YVO3 in Pnma, double counting: following, kelvin: 600 by r2SCAN+DMFT at 600 K, paramagnetic → largest long-lived local moment of the paramagnet along a single axis from dynamical mean-field theory 1.91 μ_B
tenorite (cupric oxide), double counting: fixed, bands: pbesol, kelvin: 600 by PBEsol+DMFT at 600 K with a fixed double counting, paramagnetic → largest long-lived local moment of the paramagnet along a single axis from dynamical mean-field theory 0.73 μ_B, max. local √⟨m_z²⟩ (DMFT) 0.88 μ_B